Within PET-MAD-S 1.6+D3(BJ) (machine-learned potential), PbLa2TiO6 (R-3) is found to have a unit cell volume (hexagonal axes) of 441.8 Å³ and a number of atoms in the cell of 30.

Within DFT (PBE), MgTiO3 (I4/mcm) is found to have a volume of the conventional unit cell of 213.5 Å³ and a number of formula units Z of 4.

Sc3HfCd4 (P4/mmm) was studied in MACE-MPA-0 (machine-learned potential), where its unit-cell volume equals 176.1 Å³, its number of atoms in the cell equals 8 and its volume per atom equals 22.02 Å³.

Within DFT (PBE), Li₂PtGa (F4̄3m) is found to have a volume of the conventional unit cell of 224.0 Å³, a number of atoms in the cell of 16 and a volume per atom of 14.00 Å³.

Within r2SCAN+rVV10, Cs₂AgTaTe₄ (Fddd) is found to have a cell volume (Z = 8) of 2573 Å³.

Within PET-OMat-S+D3(BJ) (machine-learned potential), Cd₂SSe (Pmc2₁) is found to have a unit cell volume of 215.3 Å³ and a number of formula units Z of 2.

TiMo2Si2C5 (P3m1) was studied in r2SCAN+SOC, where its cell volume V (Z = 1) equals 118.1 Å³ and its volume per atom equals 11.81 Å³.

Within DFT (r2SCAN), ThNi₉Si₄ (I4₁/amd) is found to have a cell volume V (Z = 4) of 735.3 Å³ and a volume per atom of 13.13 Å³.

Within DFT (r2SCAN), MgCoIn (P4₂/mmc) is found to have a unit cell volume (Z = 2) of 113.2 Å³ and a volume per atom of 18.87 Å³.

Li₂HgSiSe₄ (Fmm2) was studied in DFT (r2SCAN), where its unit cell volume (Z = 4) equals 768.1 Å³.

Na₂InAsI₆ (R3) was studied in DFT (r2SCAN), where its volume of the conventional unit cell (hexagonal axes, 30 atoms) equals 1174 Å³.

Within DFT (PBEsol), CaMgO₂ (P4/mmm) is found to have a conventional cell volume (4 atoms) of 46.82 Å³.